First-principles data

Hf4As8O27 (P1) by derived from HSE06, and from the study of self-trapping (r²SCAN, with the carrier's self-interaction removed), with any spin-orbit correction → calculated band gap (including any spin-orbit correction) minus the self-trapped electron level depth 1.60 eV